First-principles data

* Ag2PtIn (P4/mmm): DFT-r2SCAN mean atoms-in-molecules (AIM) charge on Ag 0.01 e, mean atoms-in-molecules (AIM) charge on Pt -0.78 e, mean atoms-in-molecules (AIM) charge on In 0.76 e
* YNi2Ga, (11-20) slab, ~12 Å thick, indexed on the ordered crystal's axes, outermost Ga replaced by In: DFT-r2SCAN DOS near E_F (about ±0.2 eV) 0.672 states/eV per atom
* AlCl5 (Cm): r2SCAN+rVV10 electron density-of-states effective mass 1.6 m_e, effective conduction band density of states (300 K) 5e+19 per cm³, energy distance from the lowest conduction band to the next 1.31 eV, hole effective mass m_p* 1.8 m_e, valence-band density-of-states effective mass 6.5 m_e, valence band effective density of states N_v at 300 K 4.2e+20 per cm³
* CsPtH2 (Cmcm), in the FrPtH2 lattice: DFT-r2SCAN frequency of the lowest Γ-point optical mode (negative values denote imaginary frequencies) 15.41 cm-1